Within r2SCAN+rVV10, the strontium lanthanum silver telluride SrLaAgTe3 (Cmcm) is found to have a mean Bader charge on silver atoms of -0.02 e, a mean Bader charge on strontium atoms of 1.51 e, a mean Bader charge on lanthanum atoms of 1.73 e and a mean Bader charge on tellurium atoms of -1.07 e.
the cesium lanthanum titanium oxide Cs2La2Ti3O10 (Fmm2) was studied in DFT-r2SCAN, where its mean Bader charge on cesium atoms equals 0.84 e, its mean Bader charge on lanthanum atoms equals 2.18 e, its mean Bader charge on titanium atoms equals 2.31 e and its mean Bader charge on oxygen atoms equals -1.30 e.
Within DFT-r2SCAN, SrGe2O5 (Cmce) is found to have a mean Bader charge on strontium atoms of 1.67 e, a mean Bader charge on germanium atoms of 2.49 e and a mean Bader charge on oxygen atoms of -1.33 e.
the yttrium rhodium silicide YRhSi3 (I4mm) was studied in DFT-r2SCAN, where its mean Bader charge on yttrium atoms equals 1.75 e, its mean Bader charge on rhodium atoms equals -1.78 e and its mean Bader charge on silicon atoms equals 0.01 e.
Ca2Sn2Bi3 (C2/m) was studied in r2SCAN+rVV10, where its mean Bader charge on calcium atoms equals 1.38 e, its mean Bader charge on tin atoms equals -0.28 e and its mean Bader charge on bismuth atoms equals -0.73 e.
Within r2SCAN+rVV10, K2CsTeF (P4/mmm) is found to have a mean Bader charge on cesium atoms of 0.74 e, a mean Bader charge on potassium atoms of 0.82 e, a mean Bader charge on tellurium atoms of -1.51 e and a mean Bader charge on fluorine atoms of -0.88 e.
Within r2SCAN+rVV10, CmSI (R-3m) is found to have a mean net atomic charge of curium from Bader analysis of 1.84 e, a mean Bader charge on sulfur atoms of -1.21 e and a mean Bader charge on iodine atoms of -0.63 e.
Within DFT-r2SCAN, Cs2CdFe(CN)6 (Fm-3m) is found to have a mean Bader charge on cesium atoms of 0.93 e, a mean Bader charge on cadmium atoms of 1.42 e, a mean Bader charge on iron atoms of 1.04 e, a mean Bader charge on carbon atoms of 0.82 e and a mean Bader charge on nitrogen atoms of -1.54 e.